DFT results

compound; symmetry; method; result
CuPd6Sr2Ge; C2/m; r2SCAN; "Ge 4p orbital occupancy per atom 2.8; centroid of the occupied Ge 4p PDOS (EF = 0) -3.56 eV"
Rb2TlIrO4; I-4m2; r2SCAN; "Rb 4p orbital occupancy per atom 5.9; VBM-referenced center of mass of the occupied Rb 4p partial DOS -10.39 eV; Tl 6s orbital occupancy per atom 1.8; VBM-referenced center of mass of the occupied Tl 6s partial DOS -4.36 eV; Tl 6p orbital occupancy per atom 0.6; VBM-referenced center of mass of the occupied Tl 6p partial DOS -3.32 eV"
Pd2ZrSc; Cmcm; r2SCAN; "Sc 3d orbital occupancy per atom 1.7; centroid of the occupied Sc 3d PDOS (EF = 0) -2.50 eV; Zr 4d orbital occupancy per atom 2.9; centroid of the occupied Zr 4d PDOS (EF = 0) -2.42 eV; Pd 4d orbital occupancy per atom 9.2; centroid of the occupied Pd 4d PDOS (EF = 0) -3.91 eV"
HgNpCl3; P-1; r2SCAN+rVV10; "Hg 5d orbital occupancy per atom 10; VBM-referenced center of mass of the occupied Hg 5d partial DOS -5.70 eV; Np 6d orbital occupancy per atom 1.7; Np 5f orbital occupancy per atom 4.2; VBM-referenced center of mass of the occupied Np 5f partial DOS -0.20 eV; Cl 3p orbital occupancy per atom 5.3"